Q: What does DFT (r2SCAN) give for SbSO4Cl in Cc, No. 9?
A: The cell volume (28 atoms) is 488.9 Å³.

Task: estimate the rVV10 result for C6H2Cl4 in P2_1/c, No. 14.
Answer: cell volume 372.2 Å³, number of formula units Z 2 and volume per atom 15.51 Å³

Q: What does MACE-MPA-0 (machine-learned potential) give for Co2Ir in C2/m, No. 12?
A: The unit-cell volume is 148.7 Å³, the number of formula units Z is 4 and the volume per atom is 12.39 Å³.

Q: What does DFT (PBEsol) give for Cu5NiMo in Cm, No. 8?
A: The volume of the unit cell (Z = 2) is 165.4 Å³.

Task: estimate the DFT (r2SCAN) result for CaZnPb2As4 in I-4.
Answer: volume of the conventional unit cell (16 atoms) 483.7 Å³

Task: estimate the MACE-MPA-0 (machine-learned potential) result for SnHfO4 in P2/c, No. 13.
Answer: unit-cell volume (Z = 2) 169.7 Å³

Task: estimate the hybrid DFT (HSE06) result for InBaGeH in P3m1, No. 156.
Answer: unit cell volume 95.61 Å³ and number of formula units Z 1

Q: What does DFT (PBEsol) give for WHf2B2 in P4/mbm, No. 127?
A: The unit cell volume (10 atoms) is 130.8 Å³.

Task: estimate the MACE-MPA-0+D3(BJ) (machine-learned potential) result for GaCd2LiS4 in I-42m, No. 121.
Answer: volume of the unit cell (16 atoms) 357.9 Å³

Q: What does DFT (PBE) give for Cu2Os2La3Br2 in P3m1, No. 156?
A: The cell volume V (9 atoms) is 255.3 Å³.

Q: What does DFT (PBE) give for InP in P-6m2, No. 187?
A: The cell volume V is 44.15 Å³ and the number of formula units Z is 1.

Task: estimate the DFT (r2SCAN) result for CuO in I4_1/acd, No. 142.
Answer: cell volume (Z = 16) 311.0 Å³ and volume per atom 9.720 Å³

Task: estimate the DFT (r2SCAN) result for AgNiCo2 in I4/mmm, No. 139.
Answer: unit cell volume (Z = 2) 99.50 Å³ and volume per atom 12.44 Å³

Q: What does DFT (r2SCAN) give for SrGe in Pnma, No. 62?
A: The cell volume V is 229.1 Å³, the number of atoms in the cell is 8 and the volume per atom is 28.64 Å³.

Q: What does r2SCAN+rVV10 give for Ba2Pt in P-3m1?
A: The volume of the unit cell is 272.4 Å³, the number of formula units Z is 2 and the volume per atom is 45.40 Å³.

Task: estimate the DFT (PBEsol) result for WB2 in R-3m, No. 166.
Answer: conventional cell volume (hexagonal axes) 162.9 Å³ and number of formula units Z 6

Task: estimate the DFT (PBE) result for Si6O in P-31c, No. 163.
Answer: conventional cell volume 186.7 Å³, number of formula units Z 2 and volume per atom 13.33 Å³

Task: estimate the PET-MAD-S 1.6 (machine-learned potential) result for TcCsCl6 in R-3m, No. 166.
Answer: cell volume (hexagonal axes, Z = 3) 707.4 Å³ and volume per atom 29.47 Å³

Q: What does DFT (PBE) give for BaSrZr2O6 in Pmm2?
A: The conventional cell volume is 148.7 Å³ and the number of atoms in the cell is 10.

Task: estimate the hybrid DFT (HSE06) result for Sn5C4Ge in Cm, No. 8.
Answer: cell volume V 358.5 Å³ and number of formula units Z 2

Q: What does DFT (r2SCAN) give for CaZnOS in P63mc?
A: The conventional cell volume is 138.1 Å³, the number of formula units Z is 2 and the volume per atom is 17.26 Å³.

Task: estimate the PET-OMat-S+D3(BJ) (machine-learned potential) result for F in I4/m.
Answer: unit cell volume (16 atoms) 271.7 Å³

Q: What does DFT (r2SCAN) give for Al3Co4Nb2 in P-3m1, No. 164 (remark: doubtful)?
A: The volume of the unit cell (9 atoms) is 120.9 Å³.

Q: What does r2SCAN-L give for CoBaAgH6 in F-43m, No. 216?
A: The unit-cell volume is 399.8 Å³ and the number of atoms in the cell is 36.

Q: What does hybrid DFT (HSE06) give for AlCuPt2 in P4/mmm, No. 123?
A: The cell volume V (4 atoms) is 55.08 Å³.

Task: estimate the PBE0 result for BaTa2O6 in P-31m.
Answer: unit cell volume 141.1 Å³ and number of formula units Z 1

Q: What does r2SCAN+rVV10 give for Tl3PbCe3Se8 in R-3m?
A: The volume of the unit cell (hexagonal axes, 45 atoms) is 1417 Å³.

Q: What does PET-OMAD-S (machine-learned potential) give for InPd8 in I4/mmm, No. 139?
A: The unit cell volume is 269.9 Å³, the number of formula units Z is 2 and the volume per atom is 14.99 Å³.

Task: estimate the DFT (PBEsol) result for ZrTi3N4 in Cmmm.
Answer: unit cell volume (16 atoms) 159.3 Å³

Task: estimate the DFT (PBEsol) result for BiTa in I4_1md, No. 109.
Answer: unit cell volume 181.1 Å³ and number of atoms in the cell 8

Task: estimate the DFT (r2SCAN) result for Zr3Si5 in P-62m.
Answer: unit cell volume 133.5 Å³ and number of atoms in the cell 8

Task: estimate the MACE-MPA-0 (a learned potential that was trained on PBE), at its own relaxed structure and not DFT's result for tetragonal Mo5Si3 in I4/mcm.
Answer: unit cell volume 456.3 Å³, number of formula units Z 4 and volume per atom 14.26 Å³